rhombohedral SrIrAl2 (R-3m) by r2SCAN meta-GGA (remark: metallic, and in good metals electrons carry most of the heat) → bulk over shear modulus 1.73, longitudinal sound speed 4.69 km/s, transverse sound speed 2.68 km/s, mean sound speed 2.98 km/s, Debye temperature 314 K, minimum lattice thermal conductivity 0.70 W/(m K)
monoclinic CsRbBeF4 (P21/m) by r2SCAN meta-GGA → bulk over shear modulus 2.53, longitudinal sound speed 2.99 km/s, transverse sound speed 1.52 km/s, mean sound speed 1.71 km/s, Debye temperature 191 K, minimum lattice thermal conductivity 0.47 W/(m K)